Calculated properties

Task: estimate the Boltzmann equation in r2SCAN+U, with Pt's mass set to 58.7 result for rhombohedral NiPtO3 (R-3) (temperature: 300, mass of: Pt, mass: 58.7) (remark: without scattering by spins).
Answer: r2SCAN+U Boltzmann-transport lattice thermal conductivity κ_lat at 300 K, averaged over x, y and z, with the mass of one element artificially changed 24.93 W m-1 K-1, lattice thermal conductivity along the most conductive direction at 300 K from the Boltzmann transport equation (r2SCAN+U, atomic mass of one element changed) 27.41 W m-1 K-1, minimum over directions of the lattice thermal conductivity κl at 300 K from r2SCAN+U Boltzmann transport with mass substitution on one element 19.98 W m-1 K-1, κL,max/κL,min at 300 K with the mass of one element modified (r²SCAN+U, BTE) 1.37, average isotopically pure lattice thermal conductivity at 300 K (BTE, r2SCAN+U, atomic mass of one element modified) 25.40 W m-1 K-1 and a-axis lattice thermal conductivity at 300 K (BTE, r2SCAN+U, atomic mass of one element modified) 27.41 W m-1 K-1

Task: estimate the Boltzmann equation in r2SCAN+U, with Se's mass set to 127.6 result for PbCr2SeO8 (Cmmm) (temperature: 300, mass of: Se, mass: 127.6) (remark: without scattering by spins).
Answer: r2SCAN+U Boltzmann-transport lattice thermal conductivity κ_lat at 300 K, averaged over x, y and z, with the mass of one element artificially changed 15.59 W m-1 K-1, lattice thermal conductivity along the most conductive direction at 300 K from the Boltzmann transport equation (r2SCAN+U, atomic mass of one element changed) 18.62 W m-1 K-1, minimum over directions of the lattice thermal conductivity κl at 300 K from r2SCAN+U Boltzmann transport with mass substitution on one element 12.45 W m-1 K-1, κL,max/κL,min at 300 K with the mass of one element modified (r²SCAN+U, BTE) 1.50, average isotopically pure lattice thermal conductivity at 300 K (BTE, r2SCAN+U, atomic mass of one element modified) 15.77 W m-1 K-1 and a-axis lattice thermal conductivity at 300 K (BTE, r2SCAN+U, atomic mass of one element modified) 15.69 W m-1 K-1